Calculated properties

[HSE06 hybrid DFT] InS₄Sc₂ (Fd3̄m): calculated energy gap including spin-orbit interaction = 0.00 eV
[HSE06 hybrid DFT] Be₂Te₃Zn (Cc): enthalpy of formation = -0.53 eV atom⁻¹
[HSE06 hybrid DFT] C₄CaCo₃O₁₂ (P1): magnitude of the largest Co magnetic moment within atomic spheres = 2.64 μB
[r2SCAN meta-GGA] LaMn₂V (P2₁/c): largest atomic magnetic moment = 3.81 μB, μ_0M = 0.00 T, spin polarization ratio at the Fermi energy (absolute value) = 0.00 %
[r2SCAN+rVV10] AgInS₂ (silver indium disulfide) (Pmn2₁): solar absorptivity of the opaque material = 77 %, visible light transmittance of a 10 nm film = 65 %, hyperbolic spectral bandwidth Δ(ħω) = 0.00 eV, ⟨ε_2^inter⟩ (800–2500 nm) = 2.2
[r2SCAN+rVV10] bilayer CrPSe4 (remark: this method failed a lab check: work of separation): interlayer separation energy = 0.271 J/m²
[r2SCAN meta-GGA] Sc2Ir2Ga3 (C2/m): average net Bader charge per Sc atom = 1.63 e, average net Bader charge per Ir atom = -1.79 e, average net Bader charge per Ga atom = 0.11 e
[r2SCAN+rVV10] AgAsFr₂I₆ (Fm3̄m): energy offset between the first and second valence bands = 0.41 eV
[r2SCAN meta-GGA] CuInMo₂O₈ (C2/c): enthalpy of formation = -1.86 eV atom⁻¹
[HISS] RhTi₂ (I4/mmm): lowest optical phonon frequency at Γ (imaginary shown as negative) = 182.6 cm^-1
[r2SCAN meta-GGA] half-Heusler MgPdSb: ⟨ε_2^inter⟩ (800–2500 nm) = 8.5
[r2SCAN meta-GGA] MoSb₄V₄ (I4/m), (100)-oriented surface, terminated by Sb over V: scalar surface stress ½ Tr f (positive if tensile) = 0.5 N/m
[r2SCAN+rVV10] AuI₂K₅O₂ (Pbam), at T = 300 K: intragranular κ_lat along the a axis (grain size 100 nm) = 0.83 W/m·K, κ_L along b in a single 100 nm grain = 0.88 W/m·K, c-axis κ_ph within one 100 nm crystallite = 0.92 W/m·K
[PET-OMAD-S+D3(BJ) (machine-learned potential)] Na2Li2CaP2 (R-3m), -2.4% uniaxial strain along [1-100]: strain energy = 3.077 meV/atom, applied uniaxial stress (σ > 0 for tension) = -2.324 GPa
[r2SCAN meta-GGA] NaO₆TaY₂ (R3): electron density-of-states effective mass = 13 m_e, N_c at room temperature = 1.2e+21 per cm³, CB1–CB2 separation = 0.03 eV, valence-band hole effective mass = 12 m_e, hole density-of-states effective mass = 30 m_e, effective valence band density of states (300 K) = 4.1e+21 per cm³
[r2SCAN meta-GGA] Cu₆Zn₅ (Immm): hyperbolic spectral bandwidth Δ(ħω) = 0.00 eV, ⟨ε_2^inter⟩ (800–2500 nm) = 36
[r2SCAN meta-GGA] Co₅PdTi₆ (Immm): site-projected magnetic moment of Pd = 0.08 μB
[r2SCAN meta-GGA] C-type indium metaphosphate: mean atomic volume = 13.3 Å³/atom
[r2SCAN+rVV10 with HSE06 band edges] ferroelectric orthorhombic HfO₂(100) on a scheelite-type ZrGeO₄(001) substrate: ΔE_v (HfO₂ relative to ZrGeO₄) = 0.453 eV, ΔE_c (HfO₂ relative to ZrGeO₄) = 0.671 eV
[r2SCAN + spin-orbit coupling] AlNOZn (Pmc2₁): 900 K thermoelectric power (TEP) without doping = -466 uV/K
[r2SCAN meta-GGA] InPtTh (P6̄2m), (112̄1)-oriented surface, terminated by 2 Pt over 2 Th: work function Φ = 3.40 eV
[r2SCAN meta-GGA] ZnNb6S8 (P-3): stiffness coefficient c11 = 150 GPa, stiffness coefficient c12 = 41.0 GPa, stiffness coefficient c13 = 68.0 GPa, stiffness coefficient c33 = 219 GPa, stiffness coefficient c44 = 72.4 GPa, stiffness coefficient c14 = 0.3 GPa
[PBEsol+D3] CsF₅GaRb (Pmmm): mean atomic volume = 19.8 Å³/atom
[r2SCAN meta-GGA] Ag₂Al₇Ca₂Y (R3̄m): Ca 3d projected DOS at the Fermi level (states/eV per Ca atom) = 0.42, Y 4d projected DOS at the Fermi level (states/eV per Y atom) = 0.69, Ag 4d projected DOS at the Fermi level (states/eV per Ag atom) = 0.047, Al 3p projected DOS at the Fermi level (states/eV per Al atom) = 0.28
[r2SCANh] Fe₂LuO₄ (R3̄m): θ_D = 440 K
[r2SCAN meta-GGA] CaGeO₆Se (P312), (112̄0)-oriented surface, 7.3 Å thick: conduction band minimum below the vacuum level = 4.78 eV
[r2SCAN+rVV10] CrNiTe₄ (P2/m): average net Bader charge per Ni atom = 0.10 e, average net Bader charge per Cr atom = 0.93 e, average net Bader charge per Te atom = -0.26 e
[mTASK] CaCd₅Se₆ (C2/m): calculated energy gap = 1.37 eV
[r2SCAN meta-GGA] cubic germanium(II) telluride (Fm3̄m), Te 3d core level, reference: NiTe2, in space group 164: electron binding energy with the valence band edge E_v taken as zero = 572.77 eV, binding energy shift ΔE_B = 0.15 eV, core-level binding energy shift due to initial-state effects = -0.22 eV, BE shift due to core-hole screening = 0.37 eV
[r2SCAN meta-GGA] AgHf₂Mn (P4/mmm): V_zz at the Hf nucleus = 5.69 ×10²¹ V/m², quadrupole asymmetry parameter for hafnium = 0.00, unsigned quadrupole coupling constant (QCC) of Hf = 464 MHz, highest nuclear quadrupole resonance frequency of hafnium = 99.4 MHz, V_zz at the Mn nucleus = 1.57 ×10²¹ V/m², quadrupole asymmetry parameter for manganese = 0.00
[r2SCAN+rVV10] Br₄CaMg (C2/m): distance to the convex hull = 19 meV/atom, energy of cohesion = 3.65 eV atom⁻¹, crystal density = 3.62 g/cm^3
[r2SCAN+rVV10] 4Hb-tantalum(IV) selenide (P6₃/mmc), (0001)-oriented surface, terminated by Se over Ta: work function Φ = 4.82 eV